Computed values

BaC in C2/m
functional: r2SCAN
magnetic moment: 0.00 μB/formula unit

CuNi2IO6 in R3
functional: PBEsol
remark: doubtful: the cells may be in different spin or electronic states, so their differences needn't come from the stated change; another spin order may be lower
magnetic moment: 2.00 μB/formula unit

HfMoO4 in P21/c
functional: LDA
remark: other calculations of this phase find no net moment
magnetic moment: 1.87 μB/formula unit

Li3BiSn2O8 in P43212
functional: r2SCAN
magnetic moment: 0.00 μB/formula unit